Calculated properties

| crystal | symmetry | functional | remark | result |
|---|---|---|---|---|
| Sc4AsTe3 | P63/mmc | r2SCAN+rVV10 | - | magnetic moment 0.00 μB per formula unit |
| orthorhombic Mn<sub>2</sub>O<sub>2</sub>(BO<sub>3</sub>) | No. 63 | HSE06 hybrid DFT | the magnetic order is undecided | magnetic moment 7.00 μB/formula unit |